CsK2PtO2 (space group Pnnm, no. 58) by r²SCAN+rVV10 => m*h,a 7.8 m0, hole effective mass along [010] 12 m0, mh* along c 12 m0
C17H15BrO2S (space group P-1, no. 2) by r²SCAN+rVV10 => hole effective mass at 20° from [1−11] 9.4 m0, effective hole mass along a direction tilted 26° from the normal to the b–c plane 14 m0, hole effective mass at 10° from the b axis 30 m0
SrCu2GeSe4 (space group Ama2, no. 40) by DFT (r2SCAN) => m*h,a 0.44 m0, mh* along c 3.0 m0, hole effective mass along [010] 3.9 m0
NaSr4F10 (space group C2/m, no. 12) by DFT (r2SCAN) => valence-band hole effective mass at an angle of 27° to a 3.5 m0, hole effective mass along [010] 14 m0, hole effective mass at 9° from [101] 21 m0
K4Cd2PbSn (space group Amm2, no. 38) by DFT (r2SCAN) => hole effective mass along [010] 0.40 m0, m*h,a 0.81 m0, mh* along c 2.2 m0
KLiPu2O4 (space group Cmcm) by DFT (r2SCAN) => m*h,a 5.7 m0
Ti4Ge(PO4)6 (space group R3, no. 146) by r²SCAN+U => hole eff. mass (ab plane) 10 m0, mh* along c 11 m0
CsAu2As (space group Cmcm, no. 63) by r²SCAN+rVV10 => m*h,a 0.42 m0, mh* along c 0.49 m0, hole effective mass along [010] 9.6 m0
CsKFe4S6 (space group Amm2) by DFT (r2SCAN) => m*h,a 3.4 m0, hole effective mass along [010] 18 m0, mh* along c 20 m0
MgHfO3 (space group Pnma, no. 62) by DFT (r2SCAN) => m*h,a 0.74 m0, hole effective mass along [010] 1.0 m0, mh* along c 2.2 m0
NaZn2GaCl6 (space group C2/c, no. 15) by r²SCAN+rVV10 => effective hole mass along a direction tilted 15° from the normal to the b–c plane 1.1 m0, hole effective mass along [010] 5.2 m0, valence-band hole effective mass at an angle of 15° to c 17 m0
Tb2GeB2O8 (space group Pbcn, no. 60) by DFT (r2SCAN) => mh* along c 2.8 m0, hole effective mass along [010] 4.1 m0, m*h,a 24 m0